crystal, symmetry, functional, result
Be2C, Fm-3m, HSE, unit cell volume (12 atoms) 79.84 Å³
CdSc2Te4, Fd-3m, r²SCAN+rVV10, unit cell volume (Z = 8) 1771 Å³; volume per atom 31.63 Å³
TiPd3Cd2H, P4/mmm, GGA-PBEsol, unit cell volume 97.86 Å³; number of atoms in the cell 7; volume per atom 13.98 Å³
LiIr2Sn, Fm-3m, GGA-PBEsol, unit cell volume 231.7 Å³; number of atoms in the cell 16
In2Si2O7, C2/m, GGA-PBEsol, unit cell volume (22 atoms) 264.5 Å³; volume per atom 12.02 Å³
AlScN2, P3m1, MACE-MPA-0 (machine-learned potential), unit cell volume 120.3 Å³; number of formula units Z 3
TaV2C2, R-3m, r²SCAN+SOC, unit cell volume (hexagonal axes) 165.9 Å³; number of atoms in the cell 15
Ag4HgGe2S7, Cc, r²SCAN+rVV10, unit cell volume (Z = 4) 1243 Å³